r2SCAN+rVV10 run on zinc aluminum telluride [I-4] finished: elastic constant (C11) = 55.8 GPa, elastic constant (C12) = 26.1 GPa, elastic constant (C13) = 28.7 GPa, elastic constant (C33) = 57.0 GPa, elastic constant (C44) = 31.3 GPa, elastic constant (C66) = 30.4 GPa
r2SCAN meta-GGA run on Hf3NbCo8 [R3m] finished: elastic constant (C11) = 314 GPa, elastic constant (C12) = 136 GPa, elastic constant (C13) = 121 GPa, elastic constant (C33) = 331 GPa, elastic constant (C44) = 82.1 GPa, elastic constant (C14) = -18.4 GPa
r2SCAN+rVV10 run on C15H12BrFN2O4 [P1] finished: elastic constant (C45) = 0.6 GPa, elastic constant (C46) = 0.9 GPa, elastic constant (C56) = -0.5 GPa
r2SCAN meta-GGA run on dipotassium hydrogen cyanurate [Cmcm] finished: elastic constant (C11) = 83.8 GPa, elastic constant (C12) = 24.7 GPa, elastic constant (C13) = 13.9 GPa, elastic constant (C22) = 137 GPa, elastic constant (C23) = 7.5 GPa, elastic constant (C33) = 39.3 GPa
r2SCAN meta-GGA run on Cr2CoP3 [Pm] finished: elastic constant (C44) = 109 GPa, elastic constant (C55) = 147 GPa, elastic constant (C66) = 137 GPa, elastic constant (C15) = -2.3 GPa, elastic constant (C25) = -9.6 GPa, elastic constant (C35) = -3.7 GPa
r2SCAN meta-GGA run on Ba-Mg-Al compound BaMg6Al2 [P4/mmm] finished: elastic constant (C11) = 84.2 GPa, elastic constant (C12) = 5.4 GPa, elastic constant (C13) = 32.1 GPa, elastic constant (C33) = 44.7 GPa, elastic constant (C44) = 40.2 GPa, elastic constant (C66) = 23.8 GPa
r2SCAN meta-GGA run on Ba4MgSi2N6 [Fddd] finished: elastic constant (C44) = 20.2 GPa, elastic constant (C55) = 17.1 GPa, elastic constant (C66) = 21.2 GPa
r2SCAN+rVV10 run on barium terbium indium selenide Ba2TbInSe5 [Cmc21] finished: elastic constant (C44) = 20.2 GPa, elastic constant (C55) = 34.2 GPa, elastic constant (C66) = 25.8 GPa
r2SCAN+U run on manganese tantalum oxide MnTaO4 [C2/m] finished: elastic constant (C11) = 223 GPa, elastic constant (C12) = 145 GPa, elastic constant (C13) = 94.3 GPa, elastic constant (C22) = 347 GPa, elastic constant (C23) = 80.6 GPa, elastic constant (C33) = 400 GPa
r2SCAN meta-GGA run on Zr2Pt2SnGe [Pm] finished: elastic constant (C46) = 10.6 GPa
r2SCAN+rVV10 run on strontium gallium tin phosphide Sr2GaSnP [P21/m] finished: elastic constant (C46) = -1.1 GPa
r2SCAN meta-GGA run on Sn2In2CuAgS8 [Imm2] finished: elastic constant (C44) = 37.6 GPa, elastic constant (C55) = 42.6 GPa, elastic constant (C66) = 16.8 GPa